DFT results

cubic antiperovskite Ni3InC by r²SCAN → density 8.90 g/cm3, energy relative to competing phases 48 meV atom⁻¹, E_coh per atom 4.84 eV per atom, N(EF) 0.42 per eV per atom
Sr3FeMoO7 (space group I4mm, no. 107) by r²SCAN+U → density 5.40 g/cm3, energy relative to competing phases 5 meV atom⁻¹
PbAlGeH (space group P3m1, no. 156) by GGA-PBEsol → density 6.980 g/cm3, average nearest-neighbor distance 2.113 Å, lattice parameter along the a axis 4.219 Å, c-axis lattice parameter 4.750 Å, ⟨dNN⟩ (Pb site, 3-fold coordination) 2.477 Å
layered LiNbO2 by r²SCAN → density 5.75 g/cm3, E_coh per atom 6.03 eV per atom
SrOs2Si2 (space group I4/mmm) by GGA-PBE → density 9.48 g/cm3, energy relative to competing phases -117 meV atom⁻¹, E_coh per atom 5.96 eV per atom, N(EF) 0.50 per eV per atom
Tc6CoGe (space group P-6m2, no. 187) by r²SCAN → density 10.98 g/cm3, energy relative to competing phases 61 meV atom⁻¹, E_coh per atom 5.77 eV per atom, N(EF) 0.73 per eV per atom
LiNi2Sn (space group Pm-3m, no. 221) by r²SCAN → density 7.53 g/cm3, energy relative to competing phases 210 meV atom⁻¹, E_coh per atom 3.57 eV per atom, N(EF) 0.59 per eV per atom
HfGeTe (space group P4/nmm, no. 129) by r²SCAN → density 8.83 g/cm3, energy relative to competing phases -24 meV atom⁻¹, E_coh per atom 4.93 eV per atom, N(EF) 0.20 per eV per atom [observed: density = 9.88 g/cm³ (tetragonal, X-ray density)]
NbRuPtIr (space group P4mm) by GGA-PBEsol → density 16.16 g/cm3, average nearest-neighbor distance 2.664 Å, lattice parameter along the a axis 2.731 Å, c-axis lattice parameter 8.008 Å, ⟨dNN⟩ (Ir site, 12-fold coordination) 2.727 Å
K2SrIr (space group P-3m1, no. 164) by r²SCAN → density 2.94 g/cm3, energy relative to competing phases 35 meV atom⁻¹, E_coh per atom 2.80 eV per atom, N(EF) 0.68 per eV per atom
Na8MnO (space group P-3m1, no. 164) by r²SCAN → density 1.39 g/cm3, energy relative to competing phases 76 meV atom⁻¹, E_coh per atom 1.82 eV per atom, N(EF) 0.37 per eV per atom
BaSrScZr2N5 (space group Imm2, no. 44) by r²SCAN → density 5.20 g/cm3, E_coh per atom 5.74 eV per atom, N(EF) 0.19 per eV per atom
AuCdSn (space group F-43m) by r²SCAN → density 10.11 g/cm3, energy relative to competing phases -43 meV atom⁻¹, E_coh per atom 2.78 eV per atom, N(EF) 0.29 per eV per atom
Ca2Fe2O5 (space group Pmmm, no. 47) by r²SCAN+U → density 4.15 g/cm3 [observed: Ca2Fe2O5 (orthorhombic, Pnma): density = 4026 kg/m³, or 4.026 g/cm³ (X-ray density)]
infinite-layer CaCuO2 by r²SCAN → density 4.84 g/cm3, energy relative to competing phases 7 meV atom⁻¹, E_coh per atom 4.92 eV per atom
MgTi10H8 (space group Immm, no. 71) by GGA-PBE → density 4.18 g/cm3, energy relative to competing phases 63 meV atom⁻¹, E_coh per atom 4.06 eV per atom, N(EF) 0.89 per eV per atom